Computed values

Calculations on Cu2GeSTe3Zn (Aem2) with r²SCAN yield a configurational energy (Cm ordering taken as zero) of 24.81 meV atom⁻¹.